Task: estimate the DFT-r2SCAN result for Li2La2Ti3O10 in I4/mmm.
Answer: energy above hull 15 meV/atom, cohesive energy 6.50 eV/atom and density 5.06 g/cm³

Task: estimate the r2SCAN shifted to the HSE06 gap + SOC result for CaAuScTe3 in P21/m.
Answer: refractive index at 589 nm (along b) 3.82, refractive index at 589 nm (at 45° from a) 3.98 and refractive index at 589 nm (at 31° from c) 4.15